Simulation summary

## monoclinic K3TlCl6 (P21/c)
r²SCAN+rVV10 shifted to the HSE06 gap results
long-wavelength index of refraction: 1.71
electronic dielectric constant: 2.92
589 nm refractive index: 1.75
double refraction at long wavelengths: 0.002
birefringence Δn at 589 nm: 0.003
Abbe number Vd: 24

## Sr2Pd12Ga7 (P-6)
DFT-r2SCAN results
Sr 4d partial density of states at the Fermi level per eV per Sr atom: 0.32
Pd 4d partial density of states at the Fermi level per eV per Pd atom: 0.20
Ga 4s partial density of states at the Fermi level per eV per Ga atom: 0.081
Ga 4p partial density of states at the Fermi level per eV per Ga atom: 0.38

## hexagonal LaAuSi (P63mc)
DFT-r2SCAN results
density of states within about 0.2 eV of the Fermi energy: 0.405 states/eV per atom

## monoclinic In5N4P (Cm), O_N center (site 4 of 4), substituted fraction x = 1/12
DFT-HSE06 results
density of states within about 0.4 eV of the Fermi energy: 0.070 states/eV per atom

## tetragonal HfPtAg (I4mm)
DFT-r2SCAN results
mean atomic volume: 17.7 Å³/atom

## cubic ScS(100)/cubic GaAs(100) junction
r²SCAN+rVV10 results
remark: this method failed a lab check: work of separation
work of separation: 0.891 J/m2

## tetragonal Ba6Hf5S16 (I4/mmm)
r²SCAN+rVV10 results
bulk-to-shear modulus ratio: 1.82
speed of sound (longitudinal): 4.93 km/s
vt: 2.78 km/s
average sound velocity: 3.09 km/s
ΘD: 313 K
κph,min: 0.68 W/(m·K)

## Ag5Hg4P8Cl5 (C2/m)
DFT-HSE06 results
calculated largest energy gap near the Fermi level: 1.957 eV
calculated E_gap (HOMO-LUMO): 1.957 eV

## orthorhombic Ni4MnCu3 (Fmm2)
AM05 results
net spin moment: 0.63 μ_B/atom

## Cu3AgAu4 (Pmma)
DFT-r2SCAN results
bare plasma frequency ωpl: 7.50 eV
root-mean-square Fermi velocity: 10.9 ×10⁵ m/s
ρλ: 9.93 ×10⁻¹⁶ Ω m²
lowest free-carrier plasma energy: 7.41 eV
largest intraband plasma frequency: 7.61 eV
ρλ product along the best axis: 9.43 ×10⁻¹⁶ Ω m²

## monoclinic Li3Mg2OsO6 (C2/m)
DFT-r2SCAN results
spin-orbit-corrected cohesive energy E_coh: 4.95 eV atom⁻¹

## cubic Ti7Se (Fm-3m)
DFT-r2SCAN results
formation energy from the elements: -0.14 eV atom⁻¹

## monoclinic Sr3Pt2Ge4 (C2/m)
DFT-r2SCAN results
hyperbolic window width: 0.00 eV
interband ε2 averaged over 800–2500 nm: 26

## Rh3IrIn4 (P4/mmm)
DFT-r2SCAN results
mean atomic volume: 16.5 Å³/atom

## tetragonal La2IrPd3Sn4 (P-4m2)
DFT-r2SCAN results
nearest-neighbour Pd–Sn distance: 2.61 Å
nearest-neighbour Ir–Sn distance: 2.66 Å
nearest-neighbour La–Ir distance: 3.47 Å

## In3AlF6 (Fmmm)
r²SCAN+SOC results
remark: The undoped crystal's own electrons and holes change the coefficient by 10 μV/K or more up to 10¹⁸ per cm³ at 900 K, and the second set's often at heavier doping and lower temperature too. Those values hang on the gap, and on giving electrons and holes the same relaxation time. r2SCAN usually makes a gap too narrow. HSE06 gives these bands a gap of 1.75 eV
thermoelectric power of the undoped crystal parallel to the a axis at 600 K: -370 uV/K
thermoelectric power of the undoped crystal parallel to the a axis at 900 K: -333 uV/K
b-axis Seebeck coefficient αb (undoped, T = 600 K): 455 uV/K
b-axis Seebeck coefficient αb (undoped, T = 900 K): 346 uV/K
thermopower S (undoped, c direction, 600 K): -1022 uV/K
thermopower S (undoped, c direction, 900 K): -574 uV/K

## cubic BaF2 (Fm-3m), -3% biaxial strain in the (001) plane
DFT-PBEsol results
ρ: 5.218 g/cm3
mean nearest-neighbor separation: 2.629 Å
shortest F–neighbor distance in the first coordination shell: 2.629 Å
maximum first-shell F–neighbour separation r_max: 2.629 Å
strain along the (001) plane normal: 2.932 %
experiment: BaF2 (Fm-3m): density 4.89 g/cm³ (undoped)

## tetragonal ScHf3Ir12 (P4/mmm)
DFT-r2SCAN results
Sc 3d orbital occupancy per atom: 2.0
barycentre of the filled part of the Sc 3d band referenced to the Fermi energy: -2.63 eV
Hf 5d orbital occupancy per atom: 3.1
barycentre of the filled part of the Hf 5d band referenced to the Fermi energy: -3.33 eV
Ir 5d orbital occupancy per atom: 7.9
barycentre of the filled part of the Ir 5d band referenced to the Fermi energy: -3.01 eV

## tetragonal Zr2NiZn (P4/mmm)
SevenNet-0 (machine-learned potential) results
minimum optical phonon frequency ω_min at the Γ point (imaginary modes negative): 71.03 cm^-1

## monoclinic Li3SbO4 (P2/c), hole carriers
r²SCAN+SOC results
(S²σ/τ)_max at T = 300 K: 29 ×10¹⁰ W/(m K² s)
(S²σ/τ)_max at T = 600 K: 41 ×10¹⁰ W/(m K² s)
(S²σ/τ)_max at T = 900 K: 43 ×10¹⁰ W/(m K² s)

## tetragonal Zr2Ni2Sn (P42/mnm)
DFT-r2SCAN results
single-crystal elastic constant C11: 232 GPa
single-crystal elastic constant C12: 106 GPa
single-crystal elastic constant C13: 101 GPa
single-crystal elastic constant C33: 222 GPa
single-crystal elastic constant C44: 74.6 GPa
single-crystal elastic constant C66: 70.2 GPa

## CaAg3Ge (P4mm)
DFT-PBEsol results
minimum optical phonon frequency ω_min at the Γ point (imaginary modes negative): 76.73 cm^-1
ab-plane electron-phonon resistivity at 300 K: 23.60 micro-ohm cm
phonon contribution to the c-axis resistivity at 300 K: 23.28 micro-ohm cm
electron-phonon coupling constant λ: 0.523
electron mean free path λ (300 K): 6.199 nm

## CuZn(110)/rock salt-type TaC(001)
r²SCAN+rVV10 results
work of separation: 1.94 J/m2
Wad (capped at 2γ_metal): 1.94 J/m2
contact angle θ: 78 deg
interlayer distance at the interface: 2.30 Å

## triclinic C12H14ClN5O2S (P-1)
r²SCAN+rVV10 results
electron effective mass me* at 27° to [110]: 1.9 m_e
electron effective mass me* at 8° to [10−1]: 3.6 m_e
electron effective mass me* at 22° to [1−11]: 8.9 m_e

## orthorhombic ZnGaAlO4 (Imma), F_O center, Wyckoff site 8h, x = 0, y = 0.03, z = 0.24, growth conditions giving the lowest defect formation energy
r²SCAN with HSE06 band edges results
midgap formation energy: -0.23 eV

## hexagonal La3WO6(BO3) (P63), hole carriers
r²SCAN+SOC results
remark: The holes are so heavy that they may hop rather than move in bands, which the calculation assumes
thermopower at 600 K for a doping level of 1e+18 cm⁻³: 832 uV/K
thermopower at 600 K for a doping level of 1e+19 cm⁻³: 633 uV/K
thermopower at 600 K for a doping level of 1e+20 cm⁻³: 435 uV/K
thermopower at 600 K for a doping level of 1e+21 cm⁻³: 235 uV/K

## rhombohedral Ga5Al2P3Sb4 (R3m), at a pressure of 4.5 GPa
DFT-PBEsol results
minimum optical phonon frequency ω_min at the Γ point (imaginary modes negative): 27.02 cm^-1

## tetragonal HfCu2Si2 (I4/mmm)
PET-MAD-S 1.6 (machine-learned potential) results
mean atomic volume: 14.0 Å³/atom

## orthorhombic KIn2Sn2Br7 (Imm2)
r²SCAN+rVV10 results
nearest-neighbour Sn–Br distance: 2.70 Å
nearest-neighbour In–Br distance: 2.97 Å
nearest-neighbour K–Br distance: 3.45 Å

## GaO glass (atomic ratio Ga:O = 40:60), Cl_i center, mean of the individual site values
DFT-HSE06 results
remark: this method failed its lab check; a learned potential made the glass
effective correlation energy U for charge state 0: -0.75 eV

## monoclinic TeSe2 (C2)
r²SCAN+rVV10 results
ρ: 5.48 g/cm3
E_hull (compound itself excluded from the hull): -5 meV atom⁻¹
energy of cohesion: 2.65 eV atom⁻¹

## Fe3NiAs4 (Pm)
DFT-r2SCAN results
formation energy from the elements: -0.13 eV atom⁻¹